Compound & Symmetry & Case & Theory & Result \\
\hline
LiScPtSn & F-43m & +3% biaxial strain in the (001) plane, other dimensions held & DFT (PBEsol) & total energy per atom referenced to zero strain 21.75 meV atom⁻¹; avg. in-plane stress (+ = tension) 6.579 GPa \\
Bi2Sn2Te5 & P-3m1, trigonal & - & r2SCAN+rVV10 & ωp 0.70 eV; vF,rms 4.22 ×10⁵ m/s; ρλ 462 ×10⁻¹⁶ Ω m²; plasma frequency along the direction where it is lowest 0.44 eV; Drude plasma energy (maximum over directions) 0.79 eV; ρλ along the most favorable axis 365 ×10⁻¹⁶ Ω m² \\